Computed values

gallium(I) tetrachloroaluminate (#52) by r2SCAN+rVV10 => conventional cell volume (24 atoms) 627.8 Å³
Ta2Mn2Mg2O9 (#165) by HSE06 => conventional cell volume 338.1 Å³, number of formula units Z 2
Al5Ni2Nd3 (#127) by r2SCAN => conventional cell volume (Z = 2) 400.8 Å³
VNbZrCaO8 (#119) by r2SCAN => conventional cell volume 318.8 Å³, number of atoms in the cell 24